r2SCAN+U+rVV10 run on YbCo(OH)2Cl2 (space group Pm) finished: energy above hull = 125 meV/atom, states at Fermi level = 0.85 per eV per atom, unenhanced Sommerfeld coefficient = 16.00 mJ/(mol K²), density = 4.84 g/cm³, formation energy with spin-orbit coupling = -1.694 eV/atom
r2SCAN run on VNi12Si3 (space group P4/mmm) finished: energy above hull = 5 meV/atom, cohesive energy = 5.04 eV/atom, states at Fermi level = 0.30 per eV per atom, unenhanced Sommerfeld coefficient = 11.4 mJ/(mol K²), density = 8.29 g/cm³
r2SCAN run on LaCuAlSi2 (space group I-4m2) finished: energy above hull = 60 meV/atom, cohesive energy = 4.66 eV/atom, states at Fermi level = 0.40 per eV per atom, unenhanced Sommerfeld coefficient = 4.70 mJ/(mol K²), density = 5.23 g/cm³
r2SCAN run on HfIrGa5 (space group P4/mmm) finished: energy above hull = 19 meV/atom, cohesive energy = 4.39 eV/atom, states at Fermi level = 0.33 per eV per atom, unenhanced Sommerfeld coefficient = 5.39 mJ/(mol K²), density = 10.13 g/cm³, formation energy with spin-orbit coupling = -0.432 eV/atom
r2SCAN run on Ag3ZnGa7 (space group C2/m) finished: energy above hull = 123 meV/atom, cohesive energy = 2.62 eV/atom, states at Fermi level = 0.31 per eV per atom, unenhanced Sommerfeld coefficient = 8.1 mJ/(mol K²), density = 7.21 g/cm³
r2SCAN+rVV10 run on GaMo3Te3 (space group P63/m) finished: energy above hull = 83 meV/atom, cohesive energy = 4.29 eV/atom, states at Fermi level = 0.07 per eV per atom, unenhanced Sommerfeld coefficient = 1.26 mJ/(mol K²), density = 7.30 g/cm³, formation energy with spin-orbit coupling = -0.200 eV/atom
r2SCAN run on Au5Ga2Bi2 (space group P-1) finished: energy above hull = 80 meV/atom, cohesive energy = 3.07 eV/atom, states at Fermi level = 0.36 per eV per atom, unenhanced Sommerfeld coefficient = 7.56 mJ/(mol K²), density = 12.22 g/cm³, formation energy with spin-orbit coupling = -0.026 eV/atom
r2SCAN run on BaRh2Al5 (space group Immm) finished: energy above hull = 43 meV/atom, cohesive energy = 4.56 eV/atom, states at Fermi level = 0.43 per eV per atom, unenhanced Sommerfeld coefficient = 8.08 mJ/(mol K²), density = 4.99 g/cm³
r2SCAN run on Y6NiPt (space group Pmc21) finished: energy above hull = 3 meV/atom, cohesive energy = 4.86 eV/atom, states at Fermi level = 0.91 per eV per atom, unenhanced Sommerfeld coefficient = 17.04 mJ/(mol K²), density = 5.96 g/cm³, formation energy with spin-orbit coupling = -0.475 eV/atom
r2SCAN run on Sc4PdC2 (space group Cmcm) finished: energy above hull = 75 meV/atom, cohesive energy = 5.69 eV/atom, states at Fermi level = 0.64 per eV per atom, unenhanced Sommerfeld coefficient = 10.57 mJ/(mol K²), density = 4.55 g/cm³
r2SCAN run on CsK2(CO3)2 (space group C2/m) finished: energy above hull = 39 meV/atom, cohesive energy = 4.87 eV/atom, states at Fermi level = 0.64 per eV per atom, unenhanced Sommerfeld coefficient = 16.5 mJ/(mol K²), density = 2.71 g/cm³
r2SCAN run on Ca5Ga9 (space group Cmcm) finished: energy above hull = 8 meV/atom, cohesive energy = 3.15 eV/atom, states at Fermi level = 0.22 per eV per atom, unenhanced Sommerfeld coefficient = 7.3 mJ/(mol K²), density = 4.54 g/cm³
r2SCAN run on LaNi2Cu (space group R-3m) finished: energy above hull = 14 meV/atom, cohesive energy = 4.51 eV/atom, states at Fermi level = 0.63 per eV per atom, unenhanced Sommerfeld coefficient = 5.92 mJ/(mol K²), density = 7.60 g/cm³
r2SCAN run on BaLa2Zn3 (space group P4/mmm) finished: energy above hull = 39 meV/atom, cohesive energy = 2.66 eV/atom, states at Fermi level = 0.70 per eV per atom, unenhanced Sommerfeld coefficient = 9.90 mJ/(mol K²), density = 5.91 g/cm³
r2SCAN run on ScFe2P2 (space group I4/mmm) finished: energy above hull = 25 meV/atom, cohesive energy = 4.87 eV/atom, states at Fermi level = 0.46 per eV per atom, unenhanced Sommerfeld coefficient = 5.35 mJ/(mol K²), density = 5.75 g/cm³
r2SCAN run on Ti10GaSb5 (space group I422) finished: energy above hull = 0.0 meV/atom, cohesive energy = 4.49 eV/atom, states at Fermi level = 0.88 per eV per atom, unenhanced Sommerfeld coefficient = 33.1 mJ/(mol K²), density = 6.64 g/cm³, formation energy with spin-orbit coupling = -0.589 eV/atom